DFT results

Compound, Space group, Functional, rms displacement of Ag along the a axis at 298 K [Å], √⟨u_b²⟩ of Ag at 298 K [Å], 298 K rms displacement ⟨u_c²⟩^(1/2) of silver atoms [Å], rms displacement of Zn along the a axis at 298 K [Å], √⟨u_b²⟩ of Zn at 298 K [Å], 298 K rms displacement ⟨u_c²⟩^(1/2) of zinc atoms [Å]
Ag2ZnSiS4, Pmn2_1, r2SCAN, 0.200, 0.146, 0.145, 0.118, 0.122, 0.123